Computed values

1. tetragonal Ag4Au5Ge (P4/mmm): PET-OMat-S (machine-learned potential) cell volume V 179.7 Å³, number of formula units Z 1, volume per atom 17.97 Å³
2. monoclinic Ti3InN5 (Cm): r2SCAN cell volume V (18 atoms) 228.6 Å³
3. rhombohedral CrCuS2 (R3m): SevenNet-l3i5 (machine-learned potential) cell volume (hexagonal axes) 197.4 Å³, number of atoms in the cell 12
4. MgNi (P4/mmm): LDA volume of the unit cell 26.04 Å³, number of formula units Z 1, volume per atom 13.02 Å³
5. monoclinic Bi2Sc6SbTe3 (C2/m): r2SCAN+SOC unit cell volume 625.1 Å³, number of formula units Z 2
6. monoclinic CdZn3Ba2O6 (C2): PBEsol unit cell volume (24 atoms) 330.7 Å³
7. cubic MoNb (Pm-3m): PBE unit cell volume (Z = 1) 33.79 Å³
8. trigonal CaRb4P (P-3m1): r2SCAN unit cell volume (Z = 2) 792.4 Å³